Simulation summary

Task: estimate the DFT-r2SCAN result for orthorhombic Sr4Pt5Sn3 (Amm2).
Answer: magnetic moment 0.00 μB per formula unit

Task: estimate the DFT-r2SCAN result for TlCa2Mo2ReO12 (I41/a).
Answer: total spin moment per formula unit 0.00 μB

Task: estimate the PBE+U result for trigonal Na2Mn2Ge2O7 (P-31m).
Answer: total spin moment per formula unit 0.00 μB

Q: What does r2SCAN+rVV10 give for orthorhombic Y2RuO7 (Cmcm)?
A: The total magnetic moment per formula unit is 0.00 Bohr magnetons.

Q: What does DFT-r2SCAN give for cubic AgCu3V4O12 (Im-3)?
A: The magnetic moment per formula unit is 0.00 μB.

Task: estimate the DFT-r2SCAN result for β-V4As3.
Answer: total spin moment 0.00 μB/formula unit

Q: What does DFT-r2SCAN give for GdCu2Zn (P63/mmc)?
A: The net moment is 7.63 μB/formula unit.

Task: estimate the DFT (LDA) result for Ca2TiMnO6 (P4/mmm) (remark: not the ground state).
Answer: net moment per formula unit 2.97 μB

Task: estimate the DFT-r2SCAN result for MnFePt2Ni8 (C2/m) (remark: another spin order may be lower).
Answer: total spin moment per formula unit 13.66 μB

Task: estimate the DFT-r2SCAN result for tetragonal CrPdPt2 (P4/mmm) (remark: other calculations of this phase find no net moment).
Answer: net magnetic moment 2.94 μB/formula unit

Q: What does r2SCAN+D4 give for triclinic C3H6PN (P1)?
A: The net moment per formula unit is 0.00 μB.

Task: estimate the DFT-r2SCAN result for Li11Sm2Rh3 (P4/mmm) (remark: 4f moments left out).
Answer: net moment 0.00 μB/formula unit

Task: estimate the DFT-r2SCAN result for orthorhombic Ti2Mn2H (Imma).
Answer: magnetic moment per formula unit 0.84 μB

Task: estimate the DFT-r2SCAN result for monoclinic CsNbWO6 (Cc).
Answer: net magnetic moment 0.00 μB per formula unit

Task: estimate the DFT-r2SCAN result for hexagonal ScFe6P4 (P-6m2).
Answer: total spin moment 0.00 μB/formula unit

Q: What does DFT-PBEsol give for LaFeTi2O6 (I-42m) (remark: another spin order may be lower)?
A: The magnetic moment is 3.28 μB per formula unit.